Simulation summary

## aluminum arsenate (AlAsO4) in I-4, tetragonal, p-type conduction
r²SCAN with spin–orbit coupling results
remark: The holes are so heavy that they may hop rather than move in bands, which the calculation assumes
Seebeck coefficient at 300 K (doping 1e+18 per cm³): 892 μV/K
Seebeck coefficient at 300 K (doping 1e+19 per cm³): 694 μV/K
Seebeck coefficient at 300 K (doping 1e+20 per cm³): 495 μV/K
Seebeck coefficient at 300 K (doping 1e+21 per cm³): 298 μV/K

## BaSr2Ca2F10 in I4/mmm, at 300 K
r²SCAN results
cubic forces at classical thermal displacements percent of harmonic: 20
four phonon percent of heat carrying phonons scattering: 10
tunnelling percent of conductivity: 14

## strontium gallium tantalate (Sr2GaTaO6) in C2/m, monoclinic
r²SCAN shifted to the HSE06 gap results
refractive index at long wavelengths: 1.99
electronic permittivity: 3.96
refractive index at 589 nm: 2.03
birefringence at long wavelengths: 0.007
birefringence at 589 nm: 0.008
Abbe number: 41

## TlFeBr2F in P4/mmm
r²SCAN+U results
energy above hull: 15 meV/atom
density: 6.19 g/cm³
formation energy with spin-orbit coupling: -1.362 eV/atom

## Sc2Cu6Al in P-3m1, trigonal
r²SCAN results
states at the Fermi level per eV per atom of its element (Sc 3d): 0.83
states at the Fermi level per eV per atom of its element (Cu 3d): 0.10
states at the Fermi level per eV per atom of its element (Al 3p): 0.43

## Tl3V2Cl7 in Cmmm, orthorhombic
r²SCAN+U+rVV10 results
energy above hull: 32 meV/atom
density: 5.36 g/cm³
formation energy with spin-orbit coupling: -1.330 eV/atom

## Ca3Gd4O9 in R3, rhombohedral
r²SCAN and HSE06 results
largest clamped film e31f: 0.87 C/m²

## Pd5HgSe(001) in P4/mmm, tetragonal, terminated by a half layer of Se, with 2 Pd beneath
r²SCAN results
tensile surface stress averaged over directions: 1.6 N/m

## Co2Mn3O8 in Pmn21, orthorhombic
r²SCAN results
density: 5.29 g/cm³
energy above competing phases: -7 meV/atom
cohesive energy: 5.03 eV/atom
expt.: density = 5.13 g/cm³ (orthorhombic)

## Ti2TaMo6(001) in C2/m, monoclinic, 8.2 Å film
rev-vdW-DF2 results
work function: 3.57 eV

## V3Cr2 in I4/mmm
SevenNet-0 (machine-learned potential) results
lowest optical phonon at the zone centre (negative if imaginary): -43.48 cm⁻¹

## Ag2HgGeSe2Te2 in P1, triclinic
r²SCAN results
volume: 29.4 Å³ per atom